[r²SCAN+rVV10] cubic Rb2GeCl6 in Fm-3m: EFG Vzz (Rb) = 0.00 ×10²¹ V/m², EFG Vzz (Ge) = 0.00 ×10²¹ V/m², EFG Vzz (Cl) = 19.5 ×10²¹ V/m², quadrupole asymmetry parameter for chlorine = 0.00, absolute value of the nuclear quadrupole coupling constant of chlorine = 38.5 MHz, highest pure quadrupole resonance frequency of chlorine = 19.3 MHz
[r2SCAN] tetragonal Zn2SiSe4 in I-42m: phonon free energy Fph(50 K) = 33 meV atom⁻¹, phonon free energy Fph(100 K) = 29 meV atom⁻¹, phonon free energy Fph(200 K) = 9 meV atom⁻¹, phonon free energy Fph(298 K) = -22 meV atom⁻¹, phonon free energy Fph(600 K) = -158 meV atom⁻¹, phonon free energy Fph(1000 K) = -397 meV atom⁻¹
[r²SCAN+rVV10] C10H24N2NiO6 in C2: absolute value of the nuclear quadrupole coupling constant of nickel = 18.7 MHz, highest pure quadrupole resonance frequency of nickel = 9.36 MHz
[r²SCAN+rVV10] BaAgBiSe3 in P21/m: modulus of elasticity in shear = 21.7 GPa, Young's modulus (Y) = 55.6 GPa, Poisson's ratio = 0.28, mass density = 6.69 g/cm^3, bulk modulus B = 40.2 GPa, universal elastic anisotropy index = 1.1
[r²SCAN+rVV10] C6H6N2O4S in P21: electron density-of-states effective mass = 10 m_0, effective conduction band density of states (300 K) = 8.3e+20 per cm³, splitting between the lowest and second-lowest conduction bands = 0.00 eV, effective hole mass = 8.5 m_0, m*_DOS,h = 6.5 m_0, 300 K effective density of valence-band states NV = 4.2e+20 per cm³
[PBEsol] Zr6AgIn in Pm-3: Hill-averaged Poisson ratio = 0.284, longitudinal sound velocity vl (polycrystalline) = 4.919 km s⁻¹, aggregate shear-wave velocity VS = 2.702 km s⁻¹, Debye temperature (elastic) = 324.9 K
[r2SCAN] Sc5Ni2Bi in I4/mcm: mass density = 5.53 g/cm^3, energy above the lowest-energy combination of other phases = 18 meV atom⁻¹, energy of cohesion = 4.44 eV/atom, DOS at EF = 0.88 per eV per atom
[r2SCAN] LuHfGe4 in Pm: lowest zone-centre optic mode frequency (negative when imaginary) = 83.57 cm⁻¹
[r²SCAN+rVV10] hexagonal Sr4Rh2CuZn in P-6m2: plasma frequency ωp = 2.87 eV, rms electron group velocity at EF = 3.75 ×10⁵ m/s, ρ0λ product = 26.6 ×10⁻¹⁶ Ω m², minimum plasma energy ħω_p = 2.59 eV, maximum plasma frequency = 3.00 eV, resistivity–mean free path product along the best axis = 23.0 ×10⁻¹⁶ Ω m²
[HSE06] trigonal Ca2MgO3 in P-3m1: computed band gap Eg = 5.73 eV
[r²SCAN with HSE06 band edges] monoclinic Bi6ZnO7(PO4)2 in C2, Bi_Zn defect, under the most favorable growth conditions for the defect (remark: further charges may be stable): ΔEf(q = +3) with the Fermi energy at the VBM = -4.04 eV, ΔEf(q = +2) with the Fermi energy at the VBM = -2.75 eV, ΔEf(q = +1) with the Fermi energy at the VBM = -1.95 eV
[r2SCAN] orthorhombic Cu2SiSe3 in Cmc2_1, 300 K: κ_lat = 4.2 W/m-K, isotopically pure lattice thermal conductivity = 4.3 W/m-K, lattice thermal conductivity of a polycrystal with 100 nm grains = 1.8 W/m-K, lattice contribution to the thermal diffusivity = 2.3 mm²/s, heat capacity at constant volume (Cv) = 1.85 MJ/(m³ K), heat-capacity-weighted relative anharmonic linewidth (% of phonon frequency) = 2.8
[r²SCAN+rVV10] orthorhombic La4SnBiN in Cmcm: N_5d(EF) of La in states/(eV·La atom) = 0.68, N_4f(EF) of La in states/(eV·La atom) = 0.071, N_5s(EF) of Sn in states/(eV·Sn atom) = 0.005, N_5p(EF) of Sn in states/(eV·Sn atom) = 0.15, N_6s(EF) of Bi in states/(eV·Bi atom) = 0.004, N_6p(EF) of Bi in states/(eV·Bi atom) = 0.065
[r2SCAN] YFe4Ge2 in P42/mnm, (100) surface, ending in Ge over Fe: surface formation energy = 1.85 J/m2
[PBEsol] Mn5In in Cmmm: formation enthalpy = 0.14 eV/atom
[HSE06] trigonal SrPbTeO6 in P312: computed minimum vertical band gap = 3.547 eV
[r2SCAN] tetragonal Na2ZnGeS4 in I-4: formation enthalpy = -0.99 eV/atom
[r²SCAN with HSE06 band edges] BiScO4 in Cmmm, Mg on Sc's site, in equilibrium with the phases into which the crystal would decompose (remark: further charges may be stable): formation energy for EF in the middle of the band gap = 1.17 eV
[r²SCAN+SOC] trigonal HfZr2TaN4 in P3m1: N(E) within ~0.4 eV of EF = 0.324 states/eV per atom
[DD-RSH-CAM] monoclinic C3H6WN2O6 in P2_1/m: computed band gap Eg = 6.84 eV
[r2SCAN] CaSmGa in P63/mmc, (11-24) surface (remark: on (11−24), N next to Ca and Sm, H to Sm, at a higher saddle than the lowest, with the bond at 1.32 Å): r2SCAN TS energy for NH3 dissociation relative to the gas-phase molecule and clean surface = -0.347 eV
[PBEsol] AlB2-type NbB2 in P6/mmm, As_Nb defect, site fraction 1/8: N(E) within ~0.4 eV of EF = 0.320 states/eV per atom
[r2SCAN] Ti2MnPt in P4/mmm: mean sphere-integrated spin moment per Mn atom = 2.96 μ_B
[r²SCAN shifted to the HSE06 gap with spin–orbit coupling] tetragonal K4PoSe in P4/mmm: n∞ = 1.93, optical dielectric constant = 3.72, index of refraction n for 589 nm light = 2.14, zero-frequency electronic birefringence Δn(0) = 0.017, birefringence (λ = 589 nm) = 0.076, direct absorption edge (α = 1 μm⁻¹) = 2.10 eV
[r2SCAN] LaMg11Al in C2/m: unscreened Drude plasma energy = 4.29 eV, smallest eigenvalue of the unscreened plasma frequency tensor = 3.63 eV, position of the lowest plasmon resonance = 11.10 eV, plasmonic figure of merit −ε′/ε″ at 633 nm = 1.1, opaque-surface solar absorptance α_sol = 24 %, visible transmittance T_vis at a film thickness of 10 nm = 20 %
[r2SCAN] monoclinic RbCr5Se8 in C2/m: Bader volume averaged over Rb sites = 28.0 Å^3, Bader volume averaged over Cr sites = 10.7 Å^3, Bader volume averaged over Se sites = 28.4 Å^3
[rVV10] orthopyroxene-type MnGeO3: formation enthalpy = -1.63 eV/atom
[r²SCAN+rVV10] Pnma PtSi(011) on I41/amd TiO2(101): minimum atom–atom distance between film and substrate = 1.65 Å, interface dipole barrier = 0.01 eV
[r2SCAN] tetragonal Sr2Au4Ga3Sb in P-4m2: gold 5d occupation number per atom = 9.6, DOS-weighted average of E − EF over occupied Au 5d states = -5.08 eV, gallium 4s occupation number per atom = 1.5, DOS-weighted average of E − EF over occupied Ga 4s states = -6.29 eV, gallium 4p occupation number per atom = 2.5, DOS-weighted average of E − EF over occupied Ga 4p states = -3.08 eV
[r²SCAN+rVV10 with HSE06 band edges] orthorhombic SrCa3Te4 in Cmmm, Mn_Ca defect, 2b site (0.5, 0, 0): trap level Et − Ev (0/+) = 0.05 eV, trap depth Ec − Et (0/+) = 2.26 eV
[r²SCAN+rVV10] cubic Pd (100)/orthorhombic InVO4 (011): minimum atom–atom distance between film and substrate = 2.06 Å, interface dipole barrier = -0.571 eV
[PBEsol] Ti3C2 in R-3m: intrinsic resistivity at 300 K = 17.2 micro-ohm cm